DFT results

[r²SCAN] Lu2Sc3S6 (C2/m): width of the photon-energy range with hyperbolic dispersion = 0.00 eV, mean interband ε″ (800–2500 nm) = 8.9
[r²SCAN with hybrid band edges] 4H-SiC with an amorphous Al0.7Hf0.3ON0.43 overlayer (remark: a learned potential made the glass): VBM of 4H-SiC relative to Al0.7Hf0.3ON0.43 = 1.557 eV
[r²SCAN+DMFT at 600 K with a fixed double counting] cubic VFeSb: proportion of states on the magnetic ions at the poorer edge of the DMFT band gap, defined as 0 if the gap is absent or set by a broad band = 0.00 %, DMFT average long-lived local moment per Fe atom = 0.00 μB
[HSE06] NiCu (Pm-3m), constrained to the PdCu lattice: theoretical band gap Eg = 0.00 eV
[HSE06] CuAlSeS (I212121), N on S's site (remark: further charges may be stable): E(0/−) - E_VBM = 0.58 eV, E_CBM - E(0/−) = 2.04 eV
[r²SCAN] Mg2RhAu4 (I4/mmm): width of the photon-energy range with hyperbolic dispersion = 0.00 eV, mean interband ε″ (800–2500 nm) = 35
[HSE06] boron replacing silicon at the interface between TiSi(101) and Si(001), incorporated dose: 1.69x10^14 at/cm2 (remark: a lone dopant may differ; an idealized interface; the same calculation in r2SCAN failed its lab check): electron barrier height = 0.62 eV, SBH for holes = 0.54 eV
[PBEsol] Hf2Ti2In (Pmmm), -2% biaxial strain parallel to (001): average volume per atom = 19.3 A^3/atom